Computed values

Ru-Rh-Co compound Ru₃Rh₂Co₂ (space group #166) by r2SCAN (remark: another spin order may be lower) → net magnetic moment 4.96 μB per formula unit
TmAu2 (space group I4/mmm) by PBEsol+SOC (remark: other calculations of this phase find no net moment) → total spin moment 1.29 μB/formula unit